Computed values

Compound  Symmetry  Functional  Remark  Result
InI  Fm3̄m  LDA  -  unit cell volume (8 atoms) 302.1 Å³; volume per atom 37.76 Å³
Ti₄AgInN₂  P6̄m2  PBEsol  -  unit cell volume (8 atoms) 108.9 Å³
TaBiV₂O₁₀  Amm2  r2SCAN  -  unit cell volume (28 atoms) 442.0 Å³
Nb₃Mo₃IrAl  R3  HSE06  -  unit cell volume (hexagonal axes) 383.4 Å³; number of formula units Z 3; volume per atom 15.98 Å³
LaSc₂In₃  P4/mmm  r2SCAN  -  unit cell volume (6 atoms) 150.0 Å³
La₂CoNiO₆  R3̄  optB88-vdW  doubtful  unit cell volume (hexagonal axes) 344.1 Å³; number of atoms in the cell 30
BaCaHgAs2  Cmc21  r2SCAN  -  unit cell volume (Z = 4) 568.4 Å³
CdMgHg₂S₃Se  Pm  PBEsol  -  unit cell volume 203.2 Å³; number of atoms in the cell 8
MnPt2Zn  Pmmm  r2SCAN  -  unit cell volume 57.76 Å³; number of formula units Z 1; volume per atom 14.44 Å³
La₄Al₃InO₄  I4mm  MACE-MPA-0 (machine-learned potential)  -  unit cell volume 541.6 Å³; number of formula units Z 2; volume per atom 22.56 Å³
BaSrNBr  R3m  PBEsol  -  unit cell volume (hexagonal axes) 314.2 Å³; number of formula units Z 3; volume per atom 26.18 Å³
Ti4VGa3  I4/mmm  HSE06  -  unit cell volume (16 atoms) 244.2 Å³
Zr₃AlC  Cmcm  r2SCAN  -  unit cell volume 364.0 Å³; number of formula units Z 4
Zr3Be2Pb2Si2  P-3m1  r2SCAN  -  unit cell volume 171.2 Å³; number of formula units Z 1
Cs₂ZnAt₄  P2₁/m  r2SCAN+rVV10  -  unit cell volume 674.4 Å³; number of formula units Z 2
ScTiGeN  P-3m1  r2SCAN  -  unit cell volume 112.1 Å³; number of atoms in the cell 8